{"formula": "Dy9Sb5O5", "sg": "P4/n", "xc": "r2SCAN", "remark": "4f levels left out", "calculated E_g^SOC [eV]": 0.00}
{"formula": "PdIn5", "sg": "Pmma", "xc": "r2SCAN", "plasma frequency [eV]": 5.55, "root mean square (RMS) electron velocity on the Fermi surface [×10⁵ m/s]": 8.99, "λ × ρ_0 [×10⁻¹⁶ Ω m²]": 15.3, "minimum unscreened plasma frequency [eV]": 4.56, "maximum plasma frequency [eV]": 6.34, "ρ_0λ along the best axis [×10⁻¹⁶ Ω m²]": 12.4}
{"formula": "MgCdSe2", "sg": "P-4m2", "case": "+1.5% biaxial strain in the (100) plane", "xc": "r2SCAN", "minimum optical phonon frequency ω_min at the Γ point (imaginary modes negative) [cm-1]": 41.14, "average high-frequency dielectric constant": 5.218, "static refractive index n(0) averaged over directions": 2.284}
{"formula": "CeHf3O8(102) slab", "sg": "P-1", "case": "CeHfO6 termination above 2 Hf", "xc": "r2SCAN", "specific surface energy [J/m2]": 1.29}
{"formula": "Y2IrIn8", "sg": "P4/mmm", "xc": "r2SCAN", "V/N [Å3/atom]": 23.5}
{"formula": "Zr2NbGa", "sg": "P4/mmm", "xc": "r2SCAN", "imaginary part of the dielectric constant due to interband transitions at 3 eV": 20, "imaginary part of the dielectric constant due to interband transitions at 5 eV": 9.8}
{"formula": "Cr2Pd9Ag", "sg": "P4/mmm", "xc": "r2SCAN", "density of electronic states at ε_F [per eV per atom]": 1.35}
{"formula": "Y6IrO12", "sg": "R-3", "case": "uniaxial ε_[0001] = +4.5%, ε_⊥ = 0", "xc": "r2SCAN", "remark": "doubtful", "average electron effective mass [m_0]": 2.31}
{"formula": "Sc3AuAl2", "sg": "P4/mmm", "xc": "PBEsol", "V/N [Å3/atom]": 18.9}
{"formula": "ordered Ga0.5Al0.5Te", "sg": "P63mc", "xc": "r2SCAN+rVV10", "E_form [eV per atom]": -0.44}
{"formula": "CaTiGe2O7", "sg": "C2", "xc": "r2SCAN shifted to the HSE06 gap", "RI (long-wavelength limit)": 1.89, "optical permittivity ε_opt": 3.57, "refractive index at a wavelength of 589 nm": 1.93, "optical anisotropy Δn in the long-wavelength limit": 0.047, "birefringence Δn at 589 nm": 0.050, "Abbe value": 32}
{"formula": "La2NiO2", "sg": "I4/mmm", "xc": "HSE06", "remark": "doubtful: the cell is unstable against strain in DFT", "arithmetic mean of the Voigt and Reuss shear moduli [GPa]": 55.06, "Young's modulus E in the Hill approximation [GPa]": 139.3, "stiffness matrix element C11 [GPa]": 198.1, "stiffness matrix element C12 [GPa]": 88.80, "stiffness matrix element C13 [GPa]": 55.77, "stiffness matrix element C33 [GPa]": 126.1}
{"formula": "BaV2(P2O7)2(01-1) slab", "sg": "P-1", "case": "O (out of VO) termination above V (out of VO) and O", "xc": "r2SCAN+U", "vertical relaxation of surface oxygen (negative towards the centre of the slab) [Å]": 0.00}
{"formula": "Cs2PaI2Cl4", "sg": "I4/mmm", "xc": "r2SCAN+rVV10", "magnetization M [Bohr magnetons per atom]": 0.11}
{"formula": "TlPrTe2", "sg": "R-3m", "xc": "HSE06", "thermoelectric power of the undoped crystal parallel to the a axis at 600 K [μV K⁻¹]": 107, "thermoelectric power of the undoped crystal parallel to the a axis at 900 K [μV K⁻¹]": 37, "Seebeck tensor component S_cc at 600 K without doping [μV K⁻¹]": 745, "Seebeck tensor component S_cc at 900 K without doping [μV K⁻¹]": 532}
{"formula": "CdZnGe2As4", "sg": "I-4", "case": "Si-for-Ge substitution (site 2 of 2), substituted fraction x = 1/8", "xc": "MACE-MPA-0 (machine-learned potential)", "substitutional energy [eV]": -0.10}